{"compound": "Mn(BH₄)₂", "space_group": "No. 142", "method": "r2SCAN", "Néel temperature [K]": 100, "mean-field transition temperature T_MF [K]": 158, "Weiss constant θ [K]": -179, "total magnon bandwidth W_mag [meV]": 16, "maximum magnon velocity [km s⁻¹]": 7.8}